Computed values

Compound; Space group; Method; Result
Al₄Ir₆FeMn; C2/m; MACE-MPA-0 (machine-learned potential); "cell volume V 332.0 Å³; number of formula units Z 2"
AuCuCs₂Cl₆; I4/mmm; r2SCAN+SOC; conventional cell volume (Z = 2) 567.0 Å³
YCd; Pm-3m; PET-MAD-S 1.6 (machine-learned potential); cell volume V (Z = 1) 52.21 Å³
TaMg₂O₃; P-3m1; LDA; "volume of the unit cell 56.55 Å³; number of formula units Z 1"
rock-salt yttrium monotelluride; Fm-3m; r2SCAN+rVV10; volume of the conventional unit cell (Z = 4) 231.3 Å³
TlCu₂Se₂; I4/mmm; PET-MAD-S 1.6 (machine-learned potential); unit cell volume (Z = 2) 212.2 Å³
Mo₂LaSi₂C; P4/mmm; vdW-DF3-opt2; "unit cell volume 97.64 Å³; number of formula units Z 1"
Ni₄SiTe₂; R-3m; r2SCAN; volume of the unit cell (hexagonal axes, 21 atoms) 356.4 Å³
Al₂Zn₆MgLi₃; R3m; r2SCAN+D3(BJ); "cell volume V (hexagonal axes) 560.0 Å³; number of atoms in the cell 36; volume per atom 15.56 Å³"
In₄PAsSb₂; Cm; PBEsol; "unit cell volume 487.7 Å³; number of formula units Z 2"
SrGeTeO6; P312; r2SCAN; "unit cell volume (9 atoms) 121.7 Å³; volume per atom 13.52 Å³"
NbAuF₆; Fm-3m; vdW-DF-cx; "unit cell volume 680.6 Å³; number of atoms in the cell 32"
Cd3Mg3Se5Te; P3m1; PBEsol; "conventional cell volume 338.6 Å³; number of formula units Z 1; volume per atom 28.21 Å³"
NbOBr₃ (niobium oxide tribromide); Aem2; PET-OMat-S+D3(BJ) (machine-learned potential); "conventional cell volume 629.0 Å³; number of formula units Z 4"
Mn2PtGe; P4/mmm; HSE03; "cell volume 62.70 Å³; number of atoms in the cell 4"
Zn₄Cu₂Y₃; C2/m; PBEsol; cell volume (Z = 2) 336.2 Å³
AlOCl; Pmmn; LDA; unit cell volume (6 atoms) 85.50 Å³
Ti₅Hf; P-62m; r2SCAN; "cell volume 109.0 Å³; number of atoms in the cell 6; volume per atom 18.16 Å³"
RhRuMnP; P4/nmm; r2SCAN; "volume of the conventional unit cell 104.2 Å³; number of formula units Z 2"
PtRh₂YB; P4/mmm; PBEsol; "unit cell volume 73.20 Å³; number of formula units Z 1; volume per atom 14.64 Å³"
MgCu₈Ca₇N₈; I-4m2; r2SCAN; "unit-cell volume 708.0 Å³; number of formula units Z 2"
CdPd₂Gd₂; P4/mbm; r2SCAN; volume of the unit cell (10 atoms) 223.9 Å³
Mo₂W₂Si₇Ge; I4mm; optPBE-vdW; "cell volume V (24 atoms) 337.4 Å³; volume per atom 14.06 Å³"
BiLuO₄; P2/c; r2SCAN; "unit cell volume 151.6 Å³; number of atoms in the cell 12"
AgNaF₂; P2₁/m; r2SCAN+D3(BJ); conventional cell volume (8 atoms) 104.6 Å³
Ir₄YMg; F-43m; HSE06; "cell volume V 407.1 Å³; number of formula units Z 4; volume per atom 16.96 Å³"
AlZnAgSc; F-43m; HSE06; "unit cell volume 275.4 Å³; number of formula units Z 4"
ZrSi₃O₈; P2/m; MACE-MPA-0 (machine-learned potential); "cell volume 110.7 Å³; number of atoms in the cell 12"
NiFe2TiO6; R3; r2SCAN+U; "volume of the unit cell (hexagonal axes) 304.5 Å³; number of formula units Z 3"
ZrTiC2; Pmmn; AM05; "unit cell volume 90.78 Å³; number of formula units Z 2; volume per atom 11.35 Å³"
delafossite CoPtO₂; -; HSE06; "volume of the conventional unit cell (hexagonal axes, 12 atoms) 121.8 Å³; volume per atom 10.15 Å³"
Si5NbC3N3; P3m1; PBE; cell volume (12 atoms) 123.6 Å³